DFT results

Crystal & Symmetry & Functional & Remark & Result \\
\hline
LaYTe6 & Amm2 & PBE+D3(BJ) & - & cell volume 478.2 Å³; number of atoms in the cell 16; volume per atom 29.89 Å³ \\
GaHCl & I4/mmm, no. 139 & WC & - & unit cell volume (Z = 4) 293.0 Å³ \\
PbMoF6 & P312, no. 149 & PBEsol & - & conventional cell volume 135.0 Å³; number of atoms in the cell 8; volume per atom 16.87 Å³ \\
Na2HgF4 & C2/m, no. 12 & PBEsol & - & volume of the conventional unit cell 210.3 Å³; number of atoms in the cell 14; volume per atom 15.02 Å³ \\
Mn2ZnAs2 & P-3m1, no. 164 & optB86b-vdW & - & conventional cell volume (5 atoms) 87.45 Å³; volume per atom 17.49 Å³ \\
EuTiO3 (ETO) & Pm-3m, no. 221 & r2SCAN & - & unit cell volume (5 atoms) 59.25 Å³ \\
α-titanium silicon carbide & - & LDA & - & unit cell volume (Z = 2) 137.8 Å³; volume per atom 11.48 Å³ \\
AgAlCl3I & P1, no. 1 & HSE06 & - & volume of the conventional unit cell (Z = 1) 212.4 Å³ \\
IrPtAl2 & Fm-3m, no. 225 & optB88-vdW & - & conventional cell volume 231.6 Å³; number of formula units Z 4 \\
ScTiCu4ZnAl & P4/mmm, no. 123 & PBEsol & - & unit-cell volume 109.0 Å³; number of formula units Z 1; volume per atom 13.63 Å³ \\
Ta3NbFe2C & Fd-3m, no. 227 & PBE & - & unit-cell volume (Z = 16) 1605 Å³ \\
La6Ni3Zn & P21/m & r2SCAN & - & volume of the conventional unit cell 564.8 Å³; number of atoms in the cell 20 \\
MgZn3O4 & P3m1, no. 156 & r2SCAN & - & cell volume V 94.48 Å³; number of formula units Z 1 \\
CdSc2SnO6 & P-6m2, no. 187 & MACE-MPA-0 (machine-learned potential) & - & conventional cell volume (Z = 1) 136.5 Å³ \\
ordered ReSe0.5Te1.5 & P3m1, no. 156 & rev-vdW-DF2 & - & cell volume 146.7 Å³; number of atoms in the cell 6 \\
PbBrF & P4/nmm & LAK & - & unit cell volume (6 atoms) 141.4 Å³; volume per atom 23.57 Å³ \\
Bi2OS2 & P4/nmm & LDA & - & cell volume V (Z = 2) 211.3 Å³ \\
In3BAs3Sb & Pm, no. 6 & SOGGA & - & unit cell volume (8 atoms) 202.0 Å³ \\
Ti5Si3 & I4/mcm & r2SCAN & - & cell volume V 491.8 Å³; number of atoms in the cell 32 \\
antifluorite Li2Te & Fm-3m & optB88-vdW & - & unit-cell volume 275.3 Å³; number of formula units Z 4 \\
SrAuSe2 & C2/m & PBEsol & doubtful: the cells may differ in a second way, such as a distortion that only some of them made, so their differences needn't come from the stated change & cell volume 203.5 Å³; number of formula units Z 2 \\
MnSiO3 (manganese metasilicate) & P21/c, no. 14 & r2SCAN & - & volume of the unit cell (40 atoms) 462.8 Å³ \\
CdGe2ZnO4 & Pm & HSE06 & - & volume of the unit cell 119.8 Å³; number of atoms in the cell 8; volume per atom 14.97 Å³ \\
CsLiUBr6 & P-31c, no. 163 & r2SCAN+U & - & unit cell volume 732.6 Å³; number of formula units Z 2 \\